Computed values

rhombohedral Sc8CSe4S3 (R-3m, No. 166) by DFT (r2SCAN) -> unscreened Drude plasma energy 2.79 eV, lowest bare plasma energy over all polarisations 2.29 eV, lowest plasmon energy 18.98 eV, −ε′/ε″ (633 nm) 0.18, solar absorptance of an opaque sample 54 %, T_vis of a 10 nm film 63 %
cubic AlMg6O8 (Fm-3m, No. 225) by DFT (r2SCAN) -> unscreened Drude plasma energy 1.45 eV, lowest plasmon energy 1.62 eV, width of the transparency window above the plasmon 7.23 eV, solar absorptance of an opaque sample 74 %, T_vis of a 10 nm film 96 %, mean imaginary dielectric constant ε₂ due to interband transitions at wavelengths of 800 to 2500 nm 4.7
LaSi2 (C2/m) by DFT (r2SCAN) -> unscreened Drude plasma energy 2.53 eV, lowest bare plasma energy over all polarisations 2.15 eV, lowest plasmon energy 14.07 eV, solar absorptance of an opaque sample 47 %, T_vis of a 10 nm film 29 %, width of the energy range where the principal components of Re ε differ in sign 0.00 eV
ZrCuGeP (P4/nmm) by DFT (r2SCAN) -> unscreened Drude plasma energy 2.96 eV, lowest bare plasma energy over all polarisations 1.86 eV, lowest plasmon energy 18.34 eV, solar absorptance of an opaque sample 47 %, T_vis of a 10 nm film 23 %, width of the energy range where the principal components of Re ε differ in sign 0.00 eV